First-principles data

lanthanum scandium rhodium germanide (La2ScRh3Ge4) in P-4m2 by r2SCAN → La 5d partial density of states at the Fermi level per eV per La atom 0.48, La 4f partial density of states at the Fermi level per eV per La atom 0.10, Sc 3d partial density of states at the Fermi level per eV per Sc atom 0.52, Rh 4d partial density of states at the Fermi level per eV per Rh atom 0.59, Ge 4s partial density of states at the Fermi level per eV per Ge atom 0.036, Ge 4p partial density of states at the Fermi level per eV per Ge atom 0.40
intermetallic Co7Pt3 in C2/m by r2SCAN → K0 211 GPa
calcium bismuth gallium oxide (CaBiGa2O6) in R3 by r2SCAN → energy above the ground-state hull 77 meV per atom, E_coh 4.69 eV/atom, ρ 6.96 g/cm³, formation energy with SOC -1.939 eV/atom
Sc2CuSi in P21/m by r2SCAN → K0 96 GPa
nickel gallium telluride (Ni3GaTe2), two-dimensional structure, double layer, interlayer rotation 180°, Te at the Ga top site by LDA → electron work function 4.51 eV
indium gallium phosphide (InGa2P3) in I-4m2, -1.2% biaxial strain parallel to (001) by PBEsol+D3 → cell volume per atom 21.5 Å3/atom
BaPdZnIn2 in P4/nmm by r2SCAN → unscreened Drude plasma energy 4.27 eV, lowest of the three principal unscreened plasma energies 2.66 eV, ħω of the lowest plasmon 10.43 eV, localized surface plasmon resonance quality factor −ε1/ε2 at 633 nm 0.94, αs (opaque sample) 33 %, T_vis of a 10 nm film 38 %
ordered In0.125Al0.875N in Cm, N on the Al site, Wyck. 4b, frac. coords. 0.34 0.25 0.18 by r²SCAN with HSE06 band edges (remark: further charges may be stable) → luminescence band width at room temperature for capture of a hole by the defect with charge -1 0.62 eV
K6OSeS in P3m1, superlattice period 1 + 1 by HSE06 → hole conductivity effective mass (directional harmonic mean) 1.283 mₑ, median ħω of optical transitions 7.045 eV
Mg2MnSe3 in Imm2 by r²SCAN+rVV10 → magnetization M 0.00 Bohr magnetons per atom
calcium magnesium vanadium oxide (CaMg6VO8) in P4/mmm by r²SCAN+U → K0 158 GPa
YPdAuSn in F-43m by r2SCAN → ε″ (interband, 0.5 eV) 34, ε″ (interband, 0.75 eV) 44, ε″ (interband, 1 eV) 32, ε″ (interband, 1.25 eV) 36, ε″ (interband, 1.5 eV) 36, ε″ (interband, 2 eV) 8.1
CsSnSbBr6 in P312 by r2SCAN → minimum optical phonon frequency ω_min at the Γ point (imaginary modes negative) -43.09 cm^-1, mean clamped-ion dielectric constant 3.509, zero-frequency electronic refractive index (directional average) 1.873
I-42d CuInS2(103) on I-42d CuGaS2(103) by r²SCAN+rVV10 with HSE06 band edges → VBO (CuInS2 relative to CuGaS2) 0.0692 eV, CBO (CuInS2 relative to CuGaS2) -0.926 eV
intermetallic Cs3RbSn4Bi4 in Cm by r2SCAN → smallest first-neighbour distance of rubidium 3.811 Å, maximum distance from Rb to its first-shell neighbors 3.838 Å
intermetallic Fe4Pd15Bi in P4/mmm by r2SCAN → shortest Fe–Pd distance 2.72 Å, shortest Pd–Pd distance 2.72 Å, shortest Pd–Bi distance 2.77 Å
rubidium chromium selenide (Rb2CrSe3) in Cmcm, double counting: fixed, kelvin: 600 by r²SCAN+DMFT at 600 K with a fixed double counting → minimum of the magnetic-ion character at the VBM and at the CBM (DMFT, 0 if gapless or if the gap is set by a wide band) 0.00 %
calcite-type strontium carbonate by HSE06 → computed Eg (direct) 6.69 eV, computed band gap including spin-orbit coupling 6.56 eV
rubidium zirconium telluride (Rb2ZrTe3) in P21/c by r²SCAN+rVV10 → shortest Zr–Te distance 2.83 Å, shortest Rb–Te distance 3.50 Å
ScHfSe3 in C2/m by r2SCAN → Bader volume averaged over Sc sites 10.9 Å3, Bader volume averaged over Hf sites 13.7 Å3, Bader volume averaged over Se sites 30.7 Å3
Cs2ZnSnSe2S2 in C2/c, temperature: 300 by Boltzmann equation in PET-MAD, on a structure that the potential relaxed and DFT didn't → isotropic average of the lattice thermal conductivity κl at room temperature from MLP-based BTE calculations 0.56 W/(m K), lattice thermal conductivity along the most conductive direction at room temperature from the Boltzmann transport equation with a machine-learned potential 0.66 W/(m K), smallest eigenvalue of κ_lat (ML potential, phonon BTE, T = 300 K) 0.39 W/(m K), κph anisotropy ratio (max/min, 300 K, MLFF + BTE) 1.70, isotopically pure mean κL at room temperature (MLIP, BTE) 0.56 W/(m K), MLIP-BTE average phonon linewidth normalized by frequency at room temperature 4.22 %
PdSe in P42/mbc, N on Se's site, site 8g at 0.4 0.9 0.25 by r²SCAN with HSE06 band edges → number of unpaired electrons (q = +1) 0.00, number of unpaired electrons (q = 0) 1, number of unpaired electrons (q = -1) 0.00
intermetallic Fe15Ir in Pm-3m by r2SCAN → magnetization M 2.56 Bohr magnetons per atom
intermetallic RuPt2Al3 in P4/mmm by r2SCAN → computed Eg 0.00 eV